{"compound": "bilayer with MoSe2 on top of PtSe2", "method": "r2SCAN+rVV10 with HSE06 band edges", "electron barrier from the lower sheet into the upper [eV]": 0.248}
{"compound": "Au3Mo", "space_group": "#59", "method": "PBEsol+DMFT", "theoretical band gap [eV]": 0.00}
{"compound": "Cr4HfNb", "space_group": "#216", "method": "r²SCAN", "nearest neighbours (Cr–Cr) [Å]": 2.46, "nearest neighbours (Hf–Cr) [Å]": 2.89, "nearest neighbours (Nb–Cr) [Å]": 2.89}
{"compound": "MgSb2Sr2", "space_group": "#36", "method": "r2SCAN+SOC", "mean electron effective mass [electron masses]": 0.31}